1. rhombohedral strontium silver ruthenium oxide (Sr₂AgRuO₆) (space group No. 146): r2SCAN meta-GGA magnetisation 0.088 T